Computed values

Ba3Si2As4 (C2/c, no. 15), temperature: 300, grain: 20, mass of: Ba, mass: 87.6 by Boltzmann equation in r2SCAN+rVV10, with Ba's mass set to 87.6 => mean lattice thermal conductivity in grains of 20 nm at 300 K by the Boltzmann equation in r2SCAN, with one element's mass changed 1.01 W/(m K)